{"compound": "ordered Zr2Sn0.5Ge0.5C", "space_group": "#187", "method": "DFT-r2SCAN", "ωp [eV]": 4.04, "root-mean-square Fermi velocity [×10⁵ m/s]": 5.78, "electrical resistivity times electron MFP [×10⁻¹⁶ Ω m²]": 19.0, "minimum plasma frequency [eV]": 1.85, "largest principal plasma frequency [eV]": 4.78, "ρ0λ along the best axis [×10⁻¹⁶ Ω m²]": 14.0}
{"compound": "Fm-3m Rh(111) on P-6m2 MoP(10-10)", "method": "r2SCAN+rVV10", "work per unit area to separate the interface into two free surfaces [J m-2]": 4.59, "minimum atom–atom distance between film and substrate [Å]": 2.24, "contact potential difference Φ(Rh) − Φ(MoP) [eV]": -0.19}
{"compound": "LaRh4In6", "space_group": "I-42m", "method": "DFT-r2SCAN", "average volume per atom [A^3/atom]": 22}
{"compound": "Ba2SrWO6", "space_group": "#12", "system": "antisite W on the Sr sublattice", "method": "r2SCAN with HSE06 band edges", "remark": "further charges may be stable", "zero-phonon transition energy for electron capture by the q = +5 defect [eV]": 3.44, "dFC (electron capture, initial charge state +5) [eV]": 0.37, "⟨ħω⟩ (e⁻ capture, initial q = +5) [meV]": 58, "lower limit on the Huang–Rhys factor for electron capture by a center of charge +5": 6.4, "emission maximum assuming radiative electron capture by a center of charge +5 [eV]": 3.06}
{"compound": "CeCuGe2", "space_group": "#63", "method": "DFT-r2SCAN", "mass density [g/cm3]": 7.40}
{"compound": "ordered Mg0.5Cd0.5SiP2", "space_group": "#82", "system": "Si monovacancy, Wyck. 2d, x/a = 0, y/b = 0.5, z/c = 0.75", "method": "r2SCAN with HSE06 band edges", "remark": "further charges may be stable", "double donor level (+/2+) above Ev [eV]": 0.85, "double donor level (+/2+) below Ec [eV]": 1.27, "donor level (0/+) above Ev [eV]": 0.93, "donor level (0/+) below Ec [eV]": 1.19, "transition level (3-/0) above Ev [eV]": 2.02, "transition level (3-/0) below Ec [eV]": 0.10}
{"compound": "K2Pr4O2Cl9", "space_group": "#11", "method": "r2SCAN+rVV10", "mass density [g/cm3]": 3.81}
{"compound": "CeFeH5", "space_group": "Immm", "method": "DFT-r2SCAN", "Ce 5d orbital occupancy per atom": 2.0, "normalized first moment of the occupied Ce 5d projected density of states about EF [eV]": -4.41, "Ce 4f orbital occupancy per atom": 1.2, "normalized first moment of the occupied Ce 4f projected density of states about EF [eV]": -0.68, "Fe 3d orbital occupancy per atom": 7.0, "normalized first moment of the occupied Fe 3d projected density of states about EF [eV]": -1.55}
{"compound": "SrFeSi", "space_group": "#129", "method": "r2SCAN+rVV10", "DOS at EF [per eV per atom]": 0.38}
{"compound": "Cu2Mo2O5", "space_group": "Pmma", "method": "DFT-r2SCAN", "maximum magnetic moment on an individual atom [Bohr magnetons]": 0.21, "magnetization [T]": 0.00, "modulus of the electron spin polarization P(EF) [%]": 0.00, "energy by which FM order is favored over the best competing order [meV per magnetic atom]": -13}
{"compound": "BaLaInO4", "space_group": "Pca21", "method": "DFT-HSE06", "computed Eg [eV]": 4.2}
{"compound": "Sr2Si5N8", "space_group": "#31", "system": "(001) facet, Si termination above Sr, from the bulk band edges", "method": "DFT-HSE06", "surface electron affinity [eV]": -0.5}
{"compound": "CuAlGaS3Br", "space_group": "#8", "method": "DFT-r2SCAN", "unit-cell parameter a [Å]": 12.46, "cell parameter along the b axis [Å]": 3.694, "unit-cell parameter c [Å]": 6.644, "mass density [g/cm3]": 3.698, "avg. NN distance rNN [Å]": 2.264, "conventional unit-cell parameter β [deg]": 98.97}
{"compound": "SrF4", "space_group": "#12", "system": "electrons", "method": "HSE06 + SOC", "remark": "The electrons are so heavy that they may hop rather than move in bands, which the calculation assumes", "highest power factor normalised by the relaxation time at 300 K [×10¹⁰ W/(m K² s)]": 24, "highest power factor normalised by the relaxation time at 600 K [×10¹⁰ W/(m K² s)]": 18, "highest power factor normalised by the relaxation time at 900 K [×10¹⁰ W/(m K² s)]": 13}
{"compound": "Dy3Si3O10F", "space_group": "#14", "method": "DFT-r2SCAN", "electron DOS effective mass [mₑ]": 0.51, "CB effective density of states at 300 K [per cm³]": 9.2e+18, "CB1–CB2 separation [eV]": 0.43, "hole effective mass mh* [mₑ]": 7.8, "hole density-of-states effective mass [mₑ]": 11, "effective density of states in the valence band at 300 K [per cm³]": 8.8e+20}
{"compound": "Ba2Pt4Ga3Al", "space_group": "P-4m2", "method": "DFT-r2SCAN", "ωp [eV]": 4.51, "root-mean-square Fermi velocity [×10⁵ m/s]": 5.89, "electrical resistivity times electron MFP [×10⁻¹⁶ Ω m²]": 15.0, "minimum plasma frequency [eV]": 2.86, "largest principal plasma frequency [eV]": 5.14, "ρ0λ along the best axis [×10⁻¹⁶ Ω m²]": 11.4}
{"compound": "Sr2PbNiO5", "space_group": "#36", "method": "r2SCAN+U shifted to the HSE06 gap", "a-axis refractive index at 589 nm": 2.20, "nb(589 nm)": 2.41, "refractive index nc at 589 nm": 2.11}
{"compound": "Ti2Ni-type Hf2Rh", "method": "DFT-r2SCAN", "average volume per atom [A^3/atom]": 19}
{"compound": "Nb5Al3C", "space_group": "#193", "method": "DFT-r2SCAN", "formation energy from the elements [eV/atom]": -0.5}
{"compound": "MgCd3SeTe3", "space_group": "Amm2", "system": "As substituting for Se, 1 in 4", "method": "mBEEF", "remark": "doubtful: it includes the strain energy of another functional's geometry", "energy of substitution [eV]": 2.1}
{"compound": "amorphous Al54Hf41Ta5 oxide", "method": "r2SCAN+rVV10", "remark": "a learned potential made the glass", "electronic dielectric constant": 3.62, "static dielectric constant": 14.5}
{"compound": "YPt2Cu", "space_group": "#123", "method": "DFT-r2SCAN", "maximum ρλ over the transport axes [×10⁻¹⁶ Ω m²]": 30.0}
{"compound": "amorphous LuScO3 gate dielectric on GaN", "method": "r2SCAN with hybrid band edges", "remark": "a learned potential made the glass; this method failed a lab check: barrier for electrons", "ΔEc (LuScO3 relative to GaN) [eV]": 1.754}
{"compound": "RuNi3Si4", "space_group": "R3", "method": "DFT-r2SCAN", "unit-cell parameter a [Å]": 6.355, "unit-cell parameter c [Å]": 7.905}